Simulation summary

Crystal  Symmetry  Theory  Result
tungsten tetraboride  P6_3/mmc, hexagonal  PBEsol  conventional cell volume (Z = 2) 81.70 Å³; volume per atom 8.170 Å³
lithium metatitanate  Cmmm, orthorhombic  HSE06  unit cell volume (Z = 2) 109.5 Å³
rock-salt PbSe  Fm-3m  MS2  cell volume V 229.5 Å³; number of atoms in the cell 8
Cl6MnTi  R-3, rhombohedral  MACE-MPA-0 (machine-learned potential)  volume of the unit cell (hexagonal axes) 578.3 Å³; number of atoms in the cell 24; volume per atom 24.10 Å³
O1-nickel(IV) oxide  P-3m1, trigonal  r²SCAN+rVV10  conventional cell volume (Z = 1) 28.86 Å³
As2CoNi  Pnnm, orthorhombic  CHGNet 0.3.0 (machine-learned potential)  cell volume V (8 atoms) 113.2 Å³
CdPbTe2  Imma, orthorhombic  PBEsol  cell volume V 965.2 Å³; number of formula units Z 8
AgBi3S5  C2/m, monoclinic  r²SCAN+rVV10  volume of the unit cell 879.5 Å³; number of atoms in the cell 36
GePt5Si  P4/mmm, tetragonal  r²SCAN  cell volume V (7 atoms) 107.2 Å³; volume per atom 15.32 Å³
In4S2SeTe3  P1, triclinic  r²SCAN  cell volume V 328.7 Å³; number of formula units Z 1
PrCrO4  I41/amd  r²SCAN+U  unit cell volume 351.6 Å³; number of atoms in the cell 24; volume per atom 14.65 Å³
Ag2Cl6HgMn  R3, rhombohedral  r²SCAN+U+rVV10  unit cell volume (hexagonal axes) 690.9 Å³; number of formula units Z 3; volume per atom 23.03 Å³